Calculated properties

cubic Si(111) covered by monoclinic NbSe3(10-1) by r2SCAN+rVV10 => shortest distance across 2.40 Å
rhombohedral BaSiF6(10-10) covered by cubic AuZn(100) by r2SCAN+rVV10 => shortest distance across 2.33 Å, interface dipole 0.61 eV
orthorhombic Ca2Sn(100) covered by orthorhombic TiSi(210) by r2SCAN+rVV10 => shortest distance across 2.76 Å, interface dipole 2.01 eV
cation-ordered rock-salt Li3NbO4(100) covered by trigonal Ag2F(10-10) by r2SCAN+rVV10 => shortest distance across 1.88 Å, interface dipole 0.50 eV
palmierite-type Ba3V2O8(0001) covered by C15 MgCu2(111) by r2SCAN+rVV10 => shortest distance across 2.02 Å, interface dipole 2.77 eV
trigonal ZrSe2(0001) covered by L12 HfIr3(100) by r2SCAN+rVV10 => shortest distance across 2.41 Å, interface dipole -0.34 eV
β-K2SO4(100) covered by fcc Au(111) by r2SCAN+rVV10 => shortest distance across 2.70 Å, interface dipole 0.931 eV
hexagonal MoS2(0001) covered by trigonal ZrTe2(0001) by r2SCAN+rVV10 => shortest distance across 3.54 Å, interface dipole -0.01 eV
trigonal Tm2O2S(0001) covered by fcc Au(111) by r2SCAN+rVV10 => shortest distance across 2.58 Å, interface dipole 0.819 eV
monoclinic HgCdO2(100) covered by fcc Pd(111) by r2SCAN+rVV10 => shortest distance across 2.09 Å, interface dipole 0.50 eV
rhombohedral GeTe(11-20) covered by fcc Pb(110) by r2SCAN+rVV10 => shortest distance across 2.93 Å, interface dipole -0.663 eV
orthorhombic Pb3O4(100) covered by bcc Ta(100) by r2SCAN+rVV10 => shortest distance across 1.96 Å, interface dipole -1.13 eV
chalcopyrite CaGeN2(100) covered by orthorhombic Pd3S(001) by r2SCAN+rVV10 => shortest distance across 1.99 Å
cubic CdF2(110) covered by C15 NdPt2(100), lattice match 2 by r2SCAN+rVV10 => shortest distance across 2.27 Å, interface dipole -0.580 eV
Fm-3m Pt(100) on I41md NbP(001), fit 3 by r2SCAN+rVV10 => shortest distance across 2.47 Å
trigonal HfSe2(0001) covered by tetragonal FePt(001) by r2SCAN+rVV10 => shortest distance across 2.33 Å, interface dipole -0.45 eV